r2SCAN meta-GGA predicts that orthorhombic Ru3NiZr4 (space group Pmmm, #47) has a unit cell volume (Z = 1) of 137.1 Å³. r2SCAN+rVV10 gives stannite-type SnCoCu2S4 a cell volume of 305.6 Å³ and a number of atoms in the cell of 16. r2SCAN meta-GGA predicts that rhombohedral Hg4MgSe2Te3 (space group R3m, #160) has a volume of the unit cell (hexagonal axes) of 984.0 Å³, a number of formula units Z of 3 and a volume per atom of 32.80 Å³. r2SCAN+D3(BJ) predicts that monoclinic ScIBr (space group P2_1/m, #11) has a unit cell volume (6 atoms) of 179.4 Å³. r2SCAN meta-GGA gives Bi9VO16 (space group P4/n) a unit-cell volume of 847.6 Å³ and a number of formula units Z of 2. r2SCAN meta-GGA predicts that tetragonal Ru3Pb3O10 (space group I-4m2, #119) has a volume of the conventional unit cell (Z = 8) of 1645 Å³. SevenNet-0+D3(BJ) (machine-learned potential) predicts that ilmenite-type KSbO3 has a unit cell volume (hexagonal axes, 30 atoms) of 466.7 Å³. SevenNet-0 (machine-learned potential) predicts that trigonal LuGdO3 (space group P3m1, #156) has a unit cell volume of 67.98 Å³, a number of formula units Z of 1 and a volume per atom of 13.60 Å³. r2SCAN meta-GGA gives TlPt2Se3 (space group P-3m1) a volume of the conventional unit cell (Z = 2) of 290.4 Å³. DFT (PBEsol) predicts that tetragonal NbFeBa2O6 (space group P4/mmm, #123) (remark: not the ground state) has a volume of the conventional unit cell (10 atoms) of 131.3 Å³ and a volume per atom of 13.13 Å³. r2SCAN meta-GGA gives Y3Mg2AgAu3 (space group Amm2) a cell volume (Z = 2) of 399.4 Å³. DFT (PBE) gives rhombohedral Ge4S7Se (space group R3m, #160) a cell volume V (hexagonal axes, 36 atoms) of 741.2 Å³. PET-MAD-S 1.6 (machine-learned potential) predicts that rhombohedral AlAgSSe (space group R3m, #160) has a cell volume (hexagonal axes) of 280.6 Å³ and a number of atoms in the cell of 12. r2SCAN meta-GGA gives trigonal NiCuCaTe3 (space group P3, #143) a cell volume (Z = 12) of 1860 Å³ and a volume per atom of 25.84 Å³. PET-OMAD-S (machine-learned potential) gives orthorhombic ZnHgS2 (space group Pna2_1, #33) a unit cell volume of 351.7 Å³, a number of formula units Z of 4 and a volume per atom of 21.98 Å³. N12 gives monoclinic GaAl3N2AsP (space group Cm, #8) a unit cell volume of 238.0 Å³ and a number of atoms in the cell of 16. r2SCAN meta-GGA predicts that orthorhombic GaPdLa (space group Pnma, #62) has a unit cell volume (12 atoms) of 260.5 Å³. r2SCAN meta-GGA predicts that tetragonal Zn4PtNi3 (space group I4/mmm, #139) has a cell volume V (Z = 2) of 196.3 Å³ and a volume per atom of 12.27 Å³. PET-OMat-S (machine-learned potential) predicts that cubic InTlMg2 (space group F-43m, #216) has a unit cell volume (16 atoms) of 412.0 Å³. DFT-LDA gives rhombohedral Al3Ni (space group R-3m, #166) a cell volume V (hexagonal axes, 12 atoms) of 163.4 Å³. r2SCAN meta-GGA predicts that orthorhombic Ir2NbB2 (space group Imm2, #44) has a volume of the conventional unit cell (10 atoms) of 115.8 Å³. DFT (PBEsol) predicts that Ti5MoRu4 (space group P4/mmm) has a volume of the conventional unit cell (Z = 1) of 143.7 Å³. DFT (PBEsol) gives orthorhombic NiIrMo2 (space group Pmmm, #47) a volume of the unit cell (Z = 1) of 54.91 Å³. SCAN+rVV10 predicts that tetragonal CaSrO2 (space group P4/mmm, #123) has a unit cell volume of 62.09 Å³ and a number of atoms in the cell of 4. r2SCAN+rVV10 predicts that rhombohedral BiRbSe2 (space group R-3m, #166) has a unit cell volume (hexagonal axes, Z = 3) of 379.6 Å³ and a volume per atom of 31.63 Å³. DFT (PBEsol) gives orthorhombic FeMgF4 (space group Cmmm, #65) a unit-cell volume of 137.2 Å³, a number of atoms in the cell of 12 and a volume per atom of 11.43 Å³. DFT (PBEsol) predicts that trigonal InAl2Fe9 (space group P-3m1, #164) has a unit cell volume (12 atoms) of 146.5 Å³. rev-vdW-DF2 gives trigonal NbSbBr (space group P3m1, #156) a cell volume (Z = 1) of 73.52 Å³. r2SCAN meta-GGA predicts that monoclinic Ru5Nb2Ti3 (space group P2/m, #10) has a volume of the conventional unit cell of 149.7 Å³, a number of formula units Z of 1 and a volume per atom of 14.97 Å³. HSE06 hybrid DFT gives hexagonal MgB2 a volume of the unit cell (Z = 1) of 28.56 Å³. DFT (PBE) predicts that rhombohedral PtNi (space group R-3m, #166) has a conventional cell volume (hexagonal axes) of 81.43 Å³ and a number of atoms in the cell of 6. PBE+D3(BJ) gives hexagonal MoHfS4 (space group P-6m2, #187) a cell volume (Z = 1) of 115.1 Å³.